DFT results

With Boltzmann equation in r2SCAN, we obtain for Y$_2$SiTe (space group #141) (temperature: 300) (remark: without scattering by electrons; metallic, and in good metals electrons carry most of the heat; the lattice part leaves out scattering by electrons, so may be too high) a mean lattice thermal conductivity in r2SCAN at 300 K of 11.5 W/(m K), a lattice thermal conductivity in its worst direction at 300 K by the Boltzmann equation in r2SCAN of 8.80 W/(m K) and a ratio of the best direction's lattice thermal conductivity to the worst's at 300 K by the Boltzmann equation in r2SCAN of 1.46.
With Boltzmann equation in r2SCAN, we obtain for half-Heusler LiAlGe (temperature: 300) a mean lattice thermal conductivity in r2SCAN at 300 K of 18.8 W/(m K), a lattice thermal conductivity in its worst direction at 300 K by the Boltzmann equation in r2SCAN of 18.77 W/(m K), a ratio of the best direction's lattice thermal conductivity to the worst's at 300 K by the Boltzmann equation in r2SCAN of 1.00, a mean width of the phonons, as a share of their frequency, at 300 K by the Boltzmann equation in r2SCAN of 0.86 % and a share of the lattice thermal conductivity that is tunnelling between modes at 300 K by the Boltzmann equation in r2SCAN of 0.85 %.